We ran r2SCAN+rVV10 on NbC(100) on top of Cu2ZnSiS4(110) (remark: this method failed a lab check: work of separation) and found that its work of separation is 0.692 J/m².
When a Ga(010)/polar orthorhombic hafnia-type ZrO2(110) stack is calculated with r2SCAN+rVV10 (remark: this method failed a lab check: a work of adhesion's change between two substrates), the work of separation is 0.98 J/m², the work of adhesion (at most twice the metal's surface energy) is 0.98 J/m² and the contact angle is 105 degrees.
We ran r2SCAN+rVV10 on P-31m Ta2N(0001) on Fm-3m LaN(100) (remark: this method failed a lab check: work of separation) and found that its work of separation is 2.82 J/m².
When AgInS2(101) on top of MoSe2(0001) is calculated with r2SCAN+rVV10, the work of separation is 0.270 J/m², the shortest distance across is 3.09 Å and the interface dipole is 0.208 eV.
We ran r2SCAN+rVV10 on Si(100) on top of RbBr(100) and found that its work of separation is 0.26 J/m², its shortest distance across is 2.41 Å and its interface dipole is 1.37 eV.
When I4/m Ti5Te4(110) on Pmmn RuB2(001) is calculated with r2SCAN+rVV10, the work of separation is 2.08 J/m², the shortest distance across is 2.30 Å and the contact potential is 0.20 eV.
We ran r2SCAN+rVV10 on Cmc21 SrBi2Ta2O9(100) on P-3m1 CaMg2Bi2(0001) and found that its work of separation is 1.37 J/m² and its shortest distance across is 1.95 Å.
We ran r2SCAN+rVV10 on Ti2InN(0001) on top of KNbO3(010) (remark: this method failed a lab check: work of separation) and found that its work of separation is 2.58 J/m².
We ran r2SCAN+rVV10 on BaPdS2(010) on top of Lu2O3(110) and found that its work of separation is 0.84 J/m², its shortest distance across is 2.46 Å and its interface dipole is -0.28 eV.
When Fm-3m NiO(100) on I-4 InPS4(100) is calculated with r2SCAN+rVV10, the work of separation is 0.330 J/m², the shortest distance across is 2.66 Å and the interface dipole is 0.221 eV.
We ran r2SCAN+rVV10 on TaB2(0001) on top of NbIr3(111) and found that its work of separation is 5.92 J/m², its shortest distance across is 2.51 Å and its contact potential is -0.46 eV.
We ran r2SCAN+rVV10 on cubic HfO2(110) on top of ZnSe(110) and found that its work of separation is 0.662 J/m², its shortest distance across is 1.89 Å and its interface dipole is -0.899 eV.
When LaYO3(110) on top of CaMg2N2(0001) is calculated with r2SCAN+rVV10, the work of separation is 1.09 J/m², the shortest distance across is 1.94 Å and the interface dipole is -0.436 eV.
We ran r2SCAN+rVV10 on a Cu(001)/AlN(11−20) stack (remark: this method failed its lab check) and found that its work of separation is 1.83 J/m², its work of adhesion (at most twice the metal's surface energy) is 1.83 J/m² and its contact angle is 95 degrees.
We ran r2SCAN+rVV10 on BeAl2O4(101) on top of hexagonal GaN(11-20) and found that its work of separation is 1.50 J/m², its shortest distance across is 1.63 Å and its interface dipole is -0.799 eV.
When Pt(111) on top of CuAlS2(101) is calculated with r2SCAN+rVV10 (remark: this method failed a lab check: work of separation), the work of separation is 1.63 J/m².